First-principles data

Formula; Symmetry; System; Method; Phononic part of the thermal conductivity [W/(m·K)]; κ_lat without phonon-isotope scattering [W/(m·K)]; Phonon thermal conductivity for a grain size of 100 nm [W/(m·K)]; Lattice thermal diffusivity α_L [mm²/s]; Constant-volume heat capacity [MJ/(m³ K)]; Heat-capacity-weighted anharmonic linewidth-to-frequency ratio in percent
Cd3ZnO4; Pmn21; at 300 K; DFT (r2SCAN); 6.8; 7.0; 4.7; 2.9; 2.32; 1.3